When Cs2Si2Se5 (C2/c) is calculated with r2SCAN+rVV10, the magnetic moment per formula unit is 0.00 μB.
We ran r2SCAN+rVV10 on orthorhombic calcium magnesium antimonide (Ca2MgSb2) (Pnma) and found that its magnetic moment is 0.00 μB/formula unit.
We ran mBEEF on MoPd3 (Pm-3m) and found that its total spin moment per formula unit is 0.00 μB.
When tetragonal magnesium zinc beryllium selenide (MgZnBe2Se4) (I-4) is calculated with r2SCANh, the total spin moment is 0.00 μB per formula unit.
When tetragonal ScKOF2 (P4/mmm) is calculated with r2SCAN, the magnetic moment per formula unit is 0.00 μB.
When orthorhombic lead manganese chloride (PbMnCl6) (Pmma) is calculated with r2SCAN (remark: another spin order may be lower), the net magnetic moment is 3.93 μB/formula unit.
We ran r2SCAN+rVV10 on Ca3(BO3)2 (R-3c) and found that its magnetic moment is 0.00 μB per formula unit.
We ran r2SCAN+rVV10 on triclinic rhodium iridium sulfide (Rh3IrS6) (P-1) and found that its total magnetic moment is 0.00 μB/formula unit.
We ran r2SCAN+rVV10 on TlPbCdBr5 (P21/c) and found that its net magnetic moment per formula unit is 0.00 μB.
When LuBiMn2Si2O10 (C2) is calculated with HSE06, the net moment is 0.00 μB per formula unit.
We ran r2SCAN on hexagonal scandium gold beryllium silicide (Sc3AuBe3Si2) (P-62m) and found that its total magnetic moment is 0.00 μB per formula unit.
We ran r2SCAN on Sc3Fe (Cmcm) and found that its magnetic moment is 0.00 μB per formula unit.
When orthorhombic Y-Al compound YAl (Cmcm) is calculated with PBE, the net moment is 0.19 μB/formula unit.
We ran r2SCAN on V3Mo2B6 (Cmmm) and found that its total magnetic moment is 0.00 μB per formula unit.
When MnHg3Se4 (P-42m) is calculated with PBEsol, the total spin moment is 0.00 μB/formula unit.
We ran r2SCAN+rVV10 on CsBeVO4 (F-43m) and found that its total magnetic moment is 0.00 μB/formula unit.
When orthorhombic MnLiAsO4 (Pnma) is calculated with r2SCAN+U, the magnetic moment is 0.00 μB/formula unit.
When trigonal In2MgTe2I2 (P3m1) is calculated with r2SCAN+rVV10, the magnetic moment per formula unit is 0.00 μB.
We ran r2SCAN+rVV10 on trigonal Mg2SbSe3Br (P-3m1) and found that its magnetic moment is 0.00 μB per formula unit.
When BaCr2O5 (Pmmn) is calculated with r2SCAN+rVV10, the net magnetic moment is 0.00 μB/formula unit.
When rhombohedral Co-Pt-Ni-Al compound CoPtNiAl (R3m) is calculated with r2SCAN (remark: another spin order may be lower), the magnetic moment per formula unit is 2.27 μB.
We ran r2SCAN on PuSi (Pnma) and found that its net moment is 5.88 μB/formula unit.
We ran r2SCAN on monoclinic strontium nickel oxide (Sr3Ni2O5) (Cm) (remark: another spin order may be lower) and found that its magnetic moment is 1.99 μB/formula unit.
We ran r2SCAN on hexagonal V-Be-Zn compound V2Be3Zn (P63/mmc) and found that its magnetic moment is 0.00 μB per formula unit.